First-principles data

crystal	symmetry	method	remark	result	lab value
K2AuI	P21/m	r²SCAN+rVV10	-	energy above hull (E_hull) 40 meV per atom; cohesive energy 2.72 eV per atom; crystal density 4.58 g/cm3; formation energy with SOC -0.914 eV per atom	-
PdIrSe₆	P-1	r²SCAN+rVV10	-	energy above hull (E_hull) 40 meV per atom; cohesive energy 3.78 eV per atom; crystal density 6.94 g/cm3; formation energy with SOC -0.246 eV per atom	-
Rb2CeCuF8	P-1	DFT (r2SCAN)	-	energy above hull (E_hull) 51 meV per atom; cohesive energy 4.51 eV per atom; crystal density 4.43 g/cm3	-
Sr8AuAs5	I-4	r²SCAN+rVV10	-	energy above hull (E_hull) 0.0 meV per atom; cohesive energy 3.78 eV per atom; crystal density 5.03 g/cm3; formation energy with SOC -1.298 eV per atom	-
NH4PO2F2	Pnma	r²SCAN+rVV10	-	energy above hull (E_hull) 0.0 meV per atom; cohesive energy 4.11 eV per atom; crystal density 2.06 g/cm3	-
C4H10N12O2	Cc	r²SCAN+rVV10	-	energy above hull (E_hull) 366 meV per atom; cohesive energy 4.21 eV per atom; crystal density 1.71 g/cm3	-
LiSr₂CeTe₄	P2/m	r²SCAN+rVV10	-	energy above hull (E_hull) 39 meV per atom; cohesive energy 4.23 eV per atom; crystal density 5.06 g/cm3; formation energy with SOC -1.737 eV per atom	-
UI2F	R3m	r²SCAN+rVV10	-	energy above hull (E_hull) 0.0 meV per atom; cohesive energy 4.65 eV per atom; crystal density 6.94 g/cm3; formation energy with SOC -2.143 eV per atom	-
Cs₂Br₃Cl₆	C2/c	r²SCAN+rVV10	-	energy above hull (E_hull) 72 meV per atom; cohesive energy 2.21 eV per atom; crystal density 3.28 g/cm3	-
LiSn₃Sb(PO₄)₆	R3	DFT (r2SCAN)	-	energy above hull (E_hull) 0.0 meV per atom; cohesive energy 5.12 eV per atom; crystal density 3.83 g/cm3; formation energy with SOC -2.191 eV per atom	-
TlCrS₂	R3m	DFT (r2SCAN)	-	energy above hull (E_hull) 10 meV per atom; cohesive energy 3.71 eV per atom; crystal density 6.42 g/cm3; formation energy with SOC -0.805 eV per atom	-
La₂Te₃	R-3c	r²SCAN+rVV10	-	energy above hull (E_hull) 130 meV per atom; cohesive energy 4.95 eV per atom; crystal density 5.35 g/cm3; formation energy with SOC -1.749 eV per atom	La2Te3 (I-43d): cohesive energy 4.76 eV per atom (heats of formation), formation enthalpy -187.5 kcal/mol (298 K); La2Te3 (Th3P4-defect structure, I-43d): density 6.6 g/cm³
Tl2PuBrCl4	R-3m	r²SCAN+rVV10	-	energy above hull (E_hull) 59 meV per atom; cohesive energy 3.66 eV per atom; crystal density 5.94 g/cm3	-
TbTmSi₂O₇	C2	DFT (r2SCAN)	4f levels left out	energy above hull (E_hull) 2 meV per atom; crystal density 5.83 g/cm3	-
Fr₃Rb₂AtO₆	C2/m	DFT (r2SCAN)	-	energy above hull (E_hull) 3 meV per atom; crystal density 6.86 g/cm3; formation energy with SOC -1.099 eV per atom	-
Ga₂Te₅	Cmc2₁	r²SCAN+rVV10	-	energy above hull (E_hull) 8 meV per atom; cohesive energy 2.93 eV per atom; crystal density 5.70 g/cm3; formation energy with SOC -0.274 eV per atom	Ga2Te5 (tetragonal, I4/m): density 5.85 g/cm³ (single crystal, directly measured density)
Tl₂YInI₆	R3	r²SCAN+rVV10	-	energy above hull (E_hull) 60 meV per atom; cohesive energy 3.04 eV per atom; crystal density 5.14 g/cm3; formation energy with SOC -0.948 eV per atom	-
Cd₂Sn₃O₈	C2/m	DFT (r2SCAN)	-	energy above hull (E_hull) 41 meV per atom; cohesive energy 4.32 eV per atom; crystal density 6.67 g/cm3; formation energy with SOC -1.649 eV per atom	-
RbIn₅I₆	C2/m	r²SCAN+rVV10	-	energy above hull (E_hull) 59 meV per atom; cohesive energy 2.56 eV per atom; crystal density 4.67 g/cm3; formation energy with SOC -0.645 eV per atom	-
RbZn₄AsP₂	P4/mmm	DFT (r2SCAN)	-	energy above hull (E_hull) 12 meV per atom; cohesive energy 2.43 eV per atom; crystal density 4.72 g/cm3	-
C14H14Cl2N2OZn	P-1	r²SCAN+rVV10	-	energy above hull (E_hull) 194 meV per atom; cohesive energy 4.84 eV per atom; crystal density 1.69 g/cm3	-
K5AuBr4	C2/m	r²SCAN+rVV10	-	energy above hull (E_hull) 30 meV per atom; cohesive energy 3.04 eV per atom; crystal density 3.37 g/cm3; formation energy with SOC -1.592 eV per atom	-
K₂Sc₂TiS₆	C2/m	DFT (r2SCAN)	-	energy above hull (E_hull) 0.0 meV per atom; cohesive energy 4.82 eV per atom; crystal density 2.58 g/cm3	-
BaSr₂Sc₂O₆	I4/mmm	DFT (r2SCAN)	-	energy above hull (E_hull) 55 meV per atom; cohesive energy 6.12 eV per atom; crystal density 4.77 g/cm3	-
Ac₂O₂(O₂)	C2/m	DFT (r2SCAN)	-	energy above hull (E_hull) 0.0 meV per atom; cohesive energy 6.16 eV per atom; crystal density 8.32 g/cm3; formation energy with SOC -3.082 eV per atom	-
Gd6IrO12	R-3	DFT (r2SCAN)	-	energy above hull (E_hull) 0.0 meV per atom; cohesive energy 6.59 eV per atom; crystal density 8.25 g/cm3; formation energy with SOC -3.154 eV per atom	-
Rb3CoO4	Imm2	r²SCAN+U	-	energy above hull (E_hull) 101 meV per atom; crystal density 3.92 g/cm3	-
BaMn₂(PO₄)₂	C2	r²SCAN+U	-	energy above hull (E_hull) 8 meV per atom; crystal density 3.66 g/cm3	-
NaSr₂InCl₈	P2/m	r²SCAN+rVV10	-	energy above hull (E_hull) 65 meV per atom; cohesive energy 3.76 eV per atom; crystal density 2.89 g/cm3	-
Li2(BH4)(NH2)	R-3	DFT (r2SCAN)	-	energy above hull (E_hull) 17 meV per atom; cohesive energy 3.27 eV per atom; crystal density 0.84 g/cm3	-
CH₆N₂	P2₁/c	r²SCAN+rVV10	-	energy above hull (E_hull) 218 meV per atom; cohesive energy 3.59 eV per atom; crystal density 1.15 g/cm3	-
BaPtPuO6	P-31c	DFT (r2SCAN)	-	energy above hull (E_hull) 86 meV per atom; cohesive energy 5.25 eV per atom; crystal density 7.61 g/cm3; formation energy with SOC -2.202 eV per atom	-